Computed values

TPSS gives trigonal Co2NiPt3 in P3m1, no. 156 a total magnetic moment per atom of 0.92 μB per atom. DFT (r2SCAN) predicts that monoclinic Hf2CuGe2 in C2/m, no. 12 has a total magnetic moment per atom of 0.00 μB per atom. r²SCAN+U predicts that tetragonal manganese(II) metasilicate garnet has a total magnetic moment per atom of 0.00 μB per atom. DFT (r2SCAN) gives La2AmO5 in C2/c a total magnetic moment per atom of 0.62 μB per atom. DFT (r2SCAN) gives hexagonal Ti2(CN2)3 in P6_322, no. 182 a total magnetic moment per atom of 0.18 μB per atom. DFT (r2SCAN) predicts that tetragonal DyZrSn in P4/nmm, no. 129 (remark: 4f moments left out) has a total magnetic moment per atom of 0.00 μB per atom. r²SCAN+rVV10 predicts that orthorhombic BiGaTe in Pnma, no. 62 has a total magnetic moment per atom of 0.00 μB per atom. DFT (r2SCAN) gives Cr2Ni3Pt4 in C2/m a total magnetic moment per atom of 0.00 μB per atom. hybrid DFT (HSE06) predicts that monoclinic CaMnSe2O8 in C2/m, no. 12 (same cell size and shape as CaMnS2O8) has a total magnetic moment per atom of 0.42 μB per atom. DFT (r2SCAN) gives tetragonal RuSbO4 in I4_1md, no. 109 a total magnetic moment per atom of 0.00 μB per atom. DFT (r2SCAN) gives Ti4ON4 in Cm a total magnetic moment per atom of 0.00 μB per atom. DFT (PBEsol) gives Co6Ni2AgAl6 in Fmmm a total magnetic moment per atom of 0.46 μB per atom. DFT (r2SCAN) gives tetragonal Ba2Rh4Sn3Sb in P-4m2, no. 115 a total magnetic moment per atom of 0.02 μB per atom. DFT (r2SCAN) predicts that CsCl-type ScCo has a total magnetic moment per atom of 0.00 μB per atom. DFT (r2SCAN) predicts that tetragonal CeMgGeH in P4/nmm, no. 129 has a total magnetic moment per atom of 0.25 μB per atom. r²SCAN+rVV10 gives triclinic TlTeSe2 in P-1, no. 2 a total magnetic moment per atom of 0.00 μB per atom.